Computed values

According to HSE, MnAl (space group Pm3̄m, no. 221) (biaxial ε∥ = +1.6%, (110) plane) has a lowest optical phonon at the zone centre (negative if imaginary) of 259.7 cm⁻¹.

According to r²SCAN, BaLaO₂ (space group P3̄m1, no. 164) has an energy of formation of -2.95 eV/atom.

According to r²SCAN, Ni₁₁Ir (space group P6̄2m, no. 189) has a largest atomic moment of 0.83 μB, a magnetisation of 0.79 T, a size of the spin polarisation at Fermi level of 79 % and a lead of parallel spins over the best other order of 90 meV per magnetic atom.

According to HSE, Ta2WMoP4 (space group Amm2) has a calculated band gap of 0.00 eV.

According to r²SCAN, Ti₅Al₂C₃ MAX phase has a ratio of the second-greatest to the greatest of the three principal plasma energies of 1, a share of sunlight that a flat surface absorbs of 49 %, a transmittance of daylight through a film 10 nm thick of 27 %, a plasmonic quality −ε1/ε2 at 633 nm of 0.00, a reflectance at 633 nm of 46 % and a contrast of the reflectance between polarisations at 633 nm of 12 points.

According to GGA-PBEsol, Co₄CuAg (space group P4/mmm, no. 123) has a density of states within about 0.2 eV of the Fermi level of 0.856 states/eV per atom, a spin polarisation near the Fermi level of -59.25 % and a largest spin moment on one atom of 1.586 μB.

According to r²SCAN, Rb₇Au₅O₂ (space group Immm, no. 71) has an electron mass (along b) of 0.25 m_e, an electron mass (along a) of 0.56 m_e and an electron mass (along c) of 0.60 m_e.

According to r²SCAN, RuRh₂ (space group I4/mmm, no. 139) has a density of 12.44 g/cm³, an energy above competing phases of 10 meV/atom, a cohesive energy of 5.70 eV/atom and a states at Fermi level of 0.93 per eV per atom.

At the r²SCAN level, CaZrTeO6 (space group P-31c) shows a mean Bader basin volume (Ca) of 12.6 Å³, a mean Bader basin volume (Zr) of 10.3 Å³, a mean Bader basin volume (Te) of 8.4 Å³ and a mean Bader basin volume (O) of 15.3 Å³.

According to r²SCAN, the (112) surface of CaCo2Pt2 (space group I4/mmm) has a surface energy of 1.05 J/m2.

At the r²SCAN level, ErCoC2 (space group Amm2) shows a field gradient Vzz (Co) of 8.40 ×10²¹ V/m², a field gradient's asymmetry (Co) of 0.22, a quadrupole coupling size (Co) of 85.3 MHz, a highest NQR line (Co) of 18.2 MHz, a field gradient Vzz (C) of -2.68 ×10²¹ V/m² and a field gradient's asymmetry (C) of 0.93.

According to r²SCAN+rVV10, a K₂O (111)/Ag₃PS₄ (010) junction has a work of separation of 0.308 J/m², a shortest distance across of 3.11 Å and an interface dipole of -1.97 eV.